Simulation summary

compound  functional  remark  work of separation per unit area [J/m2]
Pm-3m LaPb3(100) on Pnma Sb2S3(100)  r2SCAN+rVV10  this method failed a lab check: work of separation  1.12